| Formula | Symmetry | Theory | Result |
|---|---|---|---|
| Ni2CuTi5 | Imm2 | DFT-r2SCAN | unit cell volume (16 atoms) 228.0 Å³; volume per atom 14.25 Å³ |
| CaTiF6 | Fm-3m | PET-MAD-S 1.6+D3(BJ) (machine-learned potential) | unit cell volume 555.6 Å³; number of formula units Z 4; volume per atom 17.36 Å³ |
| Mg1 Pt1 Si1 | No. 129 | AM05 | unit cell volume (Z = 2) 102.4 Å³ |
| Cl6 Ir1 K2 Na1 | No. 87 | r2SCAN+rVV10 | unit cell volume 488.8 Å³; number of formula units Z 2; volume per atom 24.44 Å³ |
| ScAsSe3 | Pnma | r2SCAN+rVV10 | unit cell volume 496.0 Å³; number of atoms in the cell 20 |
| Co2 O6 Re1 | No. 102 | r2SCAN+U | unit cell volume (Z = 2) 180.5 Å³; volume per atom 10.03 Å³ |
| WMoCSi | P3m1 | DFT-PBE | unit cell volume (4 atoms) 50.66 Å³ |
| Cu1 S3 Sc1 Sn1 | No. 11 | DFT-r2SCAN | unit cell volume (12 atoms) 240.8 Å³; volume per atom 20.07 Å³ |
| Nb1 Ta2 W3 | No. 35 | DFT-r2SCAN | unit cell volume (Z = 2) 202.2 Å³ |
| C | No. 166 | DFT (LDA) | unit cell volume (hexagonal axes, 12 atoms) 106.4 Å³; volume per atom 8.864 Å³ |
| Mo6 Ti1 | No. 12 | DFT-PBEsol | unit cell volume (14 atoms) 214.1 Å³ |
| Na2 Pd3 | No. 12 | HISS | unit cell volume 207.0 Å³; number of atoms in the cell 10; volume per atom 20.70 Å³ |